DFT results

Task: estimate the r²SCAN+U+rVV10 result for Ge1 Mn1 O6 Te1 [P21].
Answer: unit cell volume (Z = 4) 384.5 Å³ and volume per atom 10.68 Å³

Task: estimate the r2SCAN meta-GGA result for DyNi2Si [R-3m].
Answer: unit cell volume (hexagonal axes) 188.8 Å³ and number of formula units Z 3

Task: estimate the DFT (PBEsol) result for vanadium digermanide [P6222].
Answer: unit cell volume (9 atoms) 127.9 Å³

Q: What does r²SCAN+rVV10 give for Ac1 I2 O1 [C2/m]?
A: The unit cell volume (16 atoms) is 509.0 Å³.